Compound & Symmetry & Theory & Remark & Net magnetic moment [μB/formula unit] \\
\hline
NaCrO2 & C2/m & AM05 & - & 0.00 \\
CoAcSb$_2$ & P4/nmm, tetragonal & DFT-r2SCAN & the magnetic order is undecided & 0.00 \\